Within PET-OMAD-S+D3(BJ) (machine-learned potential), the strontium lutetium oxide SrLu2O4 in Cmcm, #63 is found to have a unit-cell volume (28 atoms) of 381.1 Å³. Within PET-MAD-S 1.6 (machine-learned potential), the gold tantalum fluoride AuTaF6 in P4_2/mcm, #132 is found to have a unit-cell volume (16 atoms) of 236.7 Å³. the lanthanum nickel oxide La4NiO8 in Cmmm, #65 was studied in PET-OMAD-S (machine-learned potential), where its unit-cell volume (Z = 2) equals 356.4 Å³. the magnesium scandium aluminum nitride Mg3ScAlN4 in R-3m, #166 was studied in r²SCAN, where its unit-cell volume (hexagonal axes) equals 630.7 Å³, its number of atoms in the cell equals 54 and its volume per atom equals 11.68 Å³.